Calculated properties

1. trigonal In$_{2}$Ge$_{3}$Se$_{2}$Cl$_{2}$ [P-3m1]: r2SCAN+rVV10 volumetric mass density 4.67 g/cc, cohesive energy per atom 3.41 eV/atom
2. trigonal LiYCdAs$_{2}$ [P3m1]: r2SCAN meta-GGA volumetric mass density 5.39 g/cc, energy relative to the most stable decomposition products 41 meV per atom, cohesive energy per atom 3.54 eV/atom
3. monoclinic CsCr$_{2}$F$_{6}$ [C2/m]: r2SCAN+U volumetric mass density 4.04 g/cc, energy relative to the most stable decomposition products -2 meV per atom
4. trigonal ordered Mg$_{0.5}$Hg$_{0.5}$Se [P3m1]: r2SCAN meta-GGA volumetric mass density 5.692 g/cc, mean distance to the closest neighbouring atom 2.608 Å, a-axis lattice constant 4.301 Å, cell parameter along the c axis 6.972 Å, average distance from the Mg site to its 4 nearest neighbors 2.588 Å
5. VRhGe [Pnma]: r2SCAN meta-GGA volumetric mass density 8.59 g/cc, energy relative to the most stable decomposition products -25 meV per atom, cohesive energy per atom 5.19 eV/atom, DOS(E$_{F}$) 0.77 per eV per atom
6. trigonal Li$_{2}$TaAs$_{2}$ [P-3m1]: r2SCAN meta-GGA volumetric mass density 6.71 g/cc, cohesive energy per atom 3.96 eV/atom, DOS(E$_{F}$) 0.45 per eV per atom
7. orthorhombic Ca$_{2}$MnPtSi [Cmcm]: r2SCAN meta-GGA volumetric mass density 5.51 g/cc, energy relative to the most stable decomposition products 47 meV per atom, cohesive energy per atom 4.25 eV/atom, DOS(E$_{F}$) 0.20 per eV per atom
8. Sr2ZnReO6 [I4/m]: DFT (PBE) volumetric mass density 6.81 g/cc, energy relative to the most stable decomposition products 39 meV per atom, cohesive energy per atom 5.25 eV/atom, DOS(E$_{F}$) 0.47 per eV per atom
9. rhombohedral ZnAl$_{3}$HfN$_{5}$ [R3m]: r2SCAN+rVV10 volumetric mass density 5.89 g/cc, energy relative to the most stable decomposition products 87 meV per atom, cohesive energy per atom 5.77 eV/atom
10. tetragonal NaAlSiS$_{4}$ [I-4]: r2SCAN meta-GGA volumetric mass density 2.08 g/cc, energy relative to the most stable decomposition products 20 meV per atom, cohesive energy per atom 4.16 eV/atom
11. trigonal NaScTe$_{2}$ [P-3m1]: r2SCAN meta-GGA volumetric mass density 4.78 g/cc, energy relative to the most stable decomposition products 84 meV per atom, cohesive energy per atom 3.74 eV/atom
12. orthorhombic Eu$_{2}$RhSi$_{3}$ [C222$_{1}$]: r2SCAN meta-GGA volumetric mass density 6.54 g/cc, energy relative to the most stable decomposition products 80 meV per atom, cohesive energy per atom 4.70 eV/atom, DOS(E$_{F}$) 0.97 per eV per atom
13. orthorhombic CaTaO$_{2}$N [Pmc2$_{1}$]: r2SCAN meta-GGA volumetric mass density 7.23 g/cc, energy relative to the most stable decomposition products 1 meV per atom, cohesive energy per atom 6.75 eV/atom
14. tetragonal RbLaHf$_{2}$O$_{6}$ [P4/mmm]: r2SCAN+rVV10 volumetric mass density 8.10 g/cc, cohesive energy per atom 7.15 eV/atom
15. orthorhombic KPt$_{3}$Ge$_{2}$ [Cmcm]: r2SCAN meta-GGA volumetric mass density 10.11 g/cc, energy relative to the most stable decomposition products 36 meV per atom, cohesive energy per atom 4.69 eV/atom, DOS(E$_{F}$) 0.38 per eV per atom
16. tetragonal Rb$_{2}$NiPtF$_{6}$ [I4/mmm]: r2SCAN+U volumetric mass density 5.50 g/cc